Calculated properties

Hf3Ag2 (space group I4/mmm)
functional: r2SCAN meta-GGA
D(EF): 0.90 per eV per atom

Ba4AgZn (space group P4/mmm)
functional: HSE03+SOC
calculated bandgap: 0.00 eV

TlGd(CO3)2 (space group C2/c)
functional: r2SCAN meta-GGA
splitting between the top valence band and the next same-spin band: 0.20 eV

Ti2RuRh (space group P4/mmm)
functional: r2SCAN meta-GGA
formation energy from the elements: -0.81 eV atom⁻¹

LaAu2Si2 (space group I4/mmm)
functional: PBEsol + spin-orbit coupling
(1/ρ)(dρ/dT) at 300 K: 0.36 % per K
electrical resistivity at 77 K: 3.4 μΩ cm
resistivity of a 8 nm nanowire along the most favorable of the three axes at 300 K: 34 μΩ cm
current-weighted average electron MFP ⟨ℓ⟩ at 300 K: 10 nm
transport relaxation time τtr (Drude model, 300 K): 12 fs
electronic thermal conductivity from the Wiedemann–Franz law at 300 K: 41 W m⁻¹ K⁻¹

BiMgO2F (space group P4mm)
functional: r²SCAN+rVV10
E above hull: 9 meV per atom
cohesive energy Ec: 4.62 eV atom⁻¹
mass density: 6.81 g cm⁻³
ΔHf (incl. SOC): -2.346 eV atom⁻¹

PbCdUO6 (space group Cmmm)
functional: HSE06 hybrid DFT
calculated bandgap: 1.37 eV

La3Rh4In4 (space group Immm)
functional: r2SCAN meta-GGA
plasma energy: 3.26 eV
rms Fermi velocity ⟨v_F²⟩^(1/2): 4.22 ×10⁵ m/s
resistivity–mean free path product (ρλ): 21.0 ×10⁻¹⁶ Ω m²
smallest principal plasma frequency: 2.58 eV
maximum plasma frequency: 4.04 eV
ρλ product along the best axis: 14.2 ×10⁻¹⁶ Ω m²

SrAg2SnSe4 (space group I222), electrons in the conduction band
functional: HSE06 + spin-orbit coupling
(PF/τ)_max (300 K, abs(S) ≥ 100 μV/K): 2.2 ×10¹⁰ W/(m K² s)
(PF/τ)_max (600 K, abs(S) ≥ 100 μV/K): 6.1 ×10¹⁰ W/(m K² s)
(PF/τ)_max (900 K, abs(S) ≥ 100 μV/K): 20 ×10¹⁰ W/(m K² s)

EuCuP (space group P63/mmc)
functional: r2SCAN meta-GGA
plasma energy: 1.75 eV
rms Fermi velocity ⟨v_F²⟩^(1/2): 2.51 ×10⁵ m/s
resistivity–mean free path product (ρλ): 43.3 ×10⁻¹⁶ Ω m²
smallest principal plasma frequency: 1.16 eV
maximum plasma frequency: 1.98 eV
ρλ product along the best axis: 34.3 ×10⁻¹⁶ Ω m²

CuSn4 (space group P4/mmm)
functional: r2SCAN meta-GGA
D(EF): 0.48 per eV per atom

BaHgGeSe4 (space group Ama2)
functional: perturbation theory (r²SCAN)
high-frequency dielectric constant used as input to AMSET: 6.3

Rb2CdSnTe4 (space group I-42m)
functional: r²SCAN+rVV10
bulk modulus: 20 GPa

CeCo2GeC (space group Cmcm), (112) surface, slab: large
functional: learned potential, on a structure that it relaxed and DFT didn't
E_ads(H) from an ML potential on its own relaxed geometry without DFT relaxation: -0.976 eV

Y6RhP2S3 (space group C2/m)
functional: r2SCAN meta-GGA
interband ε2 at 0.5 eV: 45
interband ε2 at 0.75 eV: 31
interband ε2 at 1 eV: 14
interband ε2 at 1.25 eV: 9.1
interband ε2 at 1.5 eV: 6.7
interband ε2 at 2 eV: 7.2

PdAgNiSn2 (space group P3m1)
functional: DFT (PBEsol)
DOS near EF (about ±0.2 eV): 0.343 states/eV per atom
modulus of rigidity (Hill average): 35.30 GPa
VRH Young's modulus: 96.37 GPa
C11: 165.4 GPa
C12: 109.9 GPa
C13: 82.66 GPa

Ti2Ta2NbC5 (space group C2/m)
functional: r2SCAN meta-GGA
total magnetic moment per atom: 0.00 μB/atom

Sc3Sb2Te (space group C2/m), Immm order
functional: r2SCAN meta-GGA
unit-cell parameter a: 7.207 angstrom
lattice constant b: 12.52 angstrom
cell length c: 4.166 angstrom
mass density: 5.477 g cm⁻³
mean NN distance: 2.915 angstrom

silicon monoselenide (SiSe) (space group C2)
functional: r²SCAN+rVV10
average Bader volume of Si: 14.9 Å3
average Bader volume of Se: 37.5 Å3

Rb2Mn2USe6 (space group C2/m)
functional: r²SCAN+rVV10
D(EF): 0.21 per eV per atom

YMgPdGa (space group F-43m)
functional: r2SCAN meta-GGA
interband ε2 at 0.5 eV: 45
interband ε2 at 0.75 eV: 41
interband ε2 at 1 eV: 28
interband ε2 at 1.25 eV: 21
interband ε2 at 1.5 eV: 13
interband ε2 at 2 eV: 6.9

Zr3O (space group P6322)
functional: r2SCAN meta-GGA
Zr 4d contribution to N(EF) in states per eV per Zr atom: 0.82
O 2p contribution to N(EF) in states per eV per O atom: 0.039

W5Si3(110) on a Te(10-10) substrate
functional: r²SCAN+rVV10 with HSE06 band edges
remark: this method failed a lab check: a barrier's change between two metals on one substrate
n-type barrier height: 0.37 eV
p-type barrier height: 0.04 eV

Y2Co3Al14 (space group P63/mmc)
functional: r2SCAN meta-GGA
formation energy from the elements: -0.44 eV atom⁻¹